Task: estimate the DFT-r2SCAN result for Ba2CuGe3Pt4 (P-4m2).
Answer: density ρ 10.8 g/cc

Task: estimate the DFT-r2SCAN result for rock-salt NSc (nonmagnetic calculation).
Answer: density ρ 4.30 g/cc and cohesion energy 6.59 eV atom⁻¹
Experimentally, NSc (NaCl type, Fm-3m) has a density of 4.34 g/cm³ (298 K). Experimentally, NSc (rock-salt, Fm-3m) has a cohesive energy of 6.7 eV per atom.